Computed values

HfZrTaS6 (R3), on the lattice of HfZrTaSe6
functional: GGA-PBEsol
density of states within about 0.2 eV of the Fermi energy: 0.534 states/eV per atom

Zr4BiSb (I4mm)
functional: r²SCAN
C11: 137 GPa
C12: 97.5 GPa
C13: 82.2 GPa
C33: 179 GPa
C44: 10.9 GPa
C66: 81.9 GPa

InAsSe3 (Cmc21), Se on In's site
functional: r2SCAN+rVV10 with HSE06 band edges
remark: further charges may be stable
FWHM at 300 K of the luminescence from hole capture by a centre of charge -1: 0.26 eV

CrBAsO (Pmc21)
functional: r²SCAN
remark: has imaginary modes; without LO-TO splitting
maximum zone-center phonon frequency (no LO-TO splitting): 829 cm⁻¹